Calculated properties

Compound; Symmetry; Case; measured; Theory; Remark; Result
La3CrWO6S3; P6_3/m; at 300 kelvin; -; DFT (r2SCAN); -; "median phonon MFP for thermal transport 21 nm; thermal-conductivity-weighted median phonon group velocity 2.6 km/s; median phonon scattering time for heat-carrying modes 7.9 ps"
amorphous Al70Si30 oxynitride with 39% N; -; -; -; r2SCAN+rVV10; a learned potential made the glass; "electronic dielectric constant 3.31; static dielectric constant (electronic + ionic) 8.86"
MgHfWO6; R3; -; -; DFT (r2SCAN); -; static dielectric constant 25.4
Ge2SiP4; Pnma; -; -; r2SCAN+rVV10; -; "density 3.30 g/cm3; decomposition energy ΔE_d (compound minus competing phases) 34 meV atom⁻¹; cohesive energy 3.93 eV per atom"
RbCuMnBr6; C2; -; -; hybrid DFT (HSE06); -; calculated smallest valence-to-conduction band separation at the same k-point 1.40 eV
NbNi12Sn3; P4/mmm; -; -; DFT (r2SCAN); -; "reflectance (λ = 450 nm) 55 %; reflectance (λ = 550 nm) 59 %; reflectance (λ = 633 nm) 65 %; reflectance (λ = 650 nm) 66 %"
Hf6Zr2N; Fm-3m; -; -; DFT (r2SCAN); -; "C_abs/V of a small sphere in water (400–700 nm) 19 μm²/μm³; C_abs/V of a small sphere in water (700–1350 nm) 4.4 μm²/μm³"
K3ClF2; Immm; -; -; hybrid DFT (HSE06); -; "calculated smallest valence-to-conduction band separation at the same k-point 6.69 eV; calculated E_g^SOC 6.68 eV"
Sc2TiO5; Cmc2_1; -; -; DFT (r2SCAN); -; "density 3.62 g/cm3; cohesive energy 7.03 eV per atom"
Sr4As2O; I4/mmm; La dopant on a Sr site (LaSr), Wyckoff site 4c, atomic coordinates 0, 0.5, 0; -; hybrid DFT (HSE06); -; "trap level E_t − E_v (+/0) 1.83 eV; trap depth E_c − E_t (+/0) 0.00 eV"
Ta3N5; Cmcm; electrons; -; r2SCAN with spin–orbit coupling; -; "thermoelectric power (TEP) at 900 K with doping of 1e+18 per cubic centimetre -643 μV/K; thermoelectric power (TEP) at 900 K with doping of 1e+19 per cubic centimetre -446 μV/K; thermoelectric power (TEP) at 900 K with doping of 1e+20 per cubic centimetre -255 μV/K; thermoelectric power (TEP) at 900 K with doping of 1e+21 per cubic centimetre -111 μV/K"
LaMg3Sb3; R-3; -; -; r2SCAN+rVV10; -; "vibrational free energy at 50 K 27 meV atom⁻¹; vibrational free energy at 100 K 22 meV atom⁻¹; vibrational free energy at 200 K 0.0 meV atom⁻¹; vibrational free energy at 298 K -34 meV atom⁻¹; vibrational free energy at 600 K -179 meV atom⁻¹; vibrational free energy at 1000 K -432 meV atom⁻¹"
Ba2CaWN4; Fddd; hole carriers; -; r2SCAN with spin–orbit coupling; -; "thermoelectric power (TEP) at 300 K with doping of 1e+18 per cubic centimetre 602 μV/K; thermoelectric power (TEP) at 300 K with doping of 1e+19 per cubic centimetre 405 μV/K; thermoelectric power (TEP) at 300 K with doping of 1e+20 per cubic centimetre 216 μV/K; thermoelectric power (TEP) at 300 K with doping of 1e+21 per cubic centimetre 66 μV/K"
CsLi2TeBr; I4mm; -; -; PET-OMAD-S (machine-learned potential); -; "lowest optical phonon frequency at Γ (imaginary shown as negative) 48.44 cm-1; directionally averaged lattice thermal conductivity κ_L at 300 K 0.637 W m⁻¹ K⁻¹; κ_L perpendicular to c at 300 K 0.798 W m⁻¹ K⁻¹; κ_L,c(300 K) 0.314 W m⁻¹ K⁻¹; average κ_L at 300 K (isotopically pure) 0.644 W m⁻¹ K⁻¹"
TlGa4I5; Immm; -; -; r2SCAN+rVV10; -; "minimum Ga–I interatomic distance 3.21 Å; minimum Tl–I interatomic distance 3.31 Å"
Ga3AlPAs3; P3m1; -; -; SCAN+rVV10; -; calculated smallest valence-to-conduction band gap at the same k-point 1.115 eV
CsLiO; P21/c; -; -; r2SCAN+rVV10; -; net spin moment 0.00 μ_B/atom
Y3Mg3Cu2Ag; P-62m; -; -; DFT (r2SCAN); -; "principal EFG component V_zz at the Cu site 2.72 ×10²¹ V/m²; asymmetry parameter η of the Cu EFG tensor 0.00; Cu quadrupolar coupling constant C_Q (absolute value) 14.5 MHz; highest pure quadrupole resonance frequency of copper 7.24 MHz; principal EFG component V_zz at the Ag site 1.98 ×10²¹ V/m²; asymmetry parameter η of the Ag EFG tensor 0.00"
Li2RaGeS4; I-42m; -; -; DFT (r2SCAN); -; "Ge 4s orbital occupancy per atom 1.2; germanium 4s band centre (filled states only, valence band top at zero) -9.49 eV; Ge 4p orbital occupancy per atom 2.2; S 3p orbital occupancy per atom 5.0; sulfur 3p band centre (filled states only, valence band top at zero) -1.55 eV"
Y4MgS7; Cm; -; -; DFT (r2SCAN); -; "wavenumber ν̃ of the most intense IR line 211 cm-1; highest infrared intensity among the vibrational modes 1276 km/mol; total infrared intensity 7072 km/mol; highest polar LO phonon frequency 363 cm-1"
NaMg2InF8; Cmmm; -; -; DFT (r2SCAN); -; "mean net atomic charge of Na from Bader analysis 0.90 e; mean net atomic charge of Mg from Bader analysis 1.80 e; mean net atomic charge of In from Bader analysis 2.21 e; mean net atomic charge of F from Bader analysis -0.84 e"
Y2PdGe; Amm2; (110) surface, 11.5 Å thick layer; -; DFT (PBEsol); -; mean density of states in a window of roughly ±0.2 eV centred on E_F 0.616 states/eV per atom
Ta3Cr3N; Fd-3m; -; -; DFT (r2SCAN); -; "Ta 5d partial density of states at the Fermi level per eV per Ta atom 0.45; Cr 3d partial density of states at the Fermi level per eV per Cr atom 0.85; N 2p partial density of states at the Fermi level per eV per N atom 0.055"
rock-salt CsH; -; -; band gap = 4.4 eV (at zero pressure); r2SCAN with spin–orbit coupling; -; r2SCAN-calculated gap including spin-orbit effects 2.63 eV